LiPdV2 [P4/mmm] was studied in HSEsol, where its computed E_gap equals 0.00 eV.
Ag2NpI8 [C2/m] was studied in HSE06, where its computed E_gap equals 1.77 eV.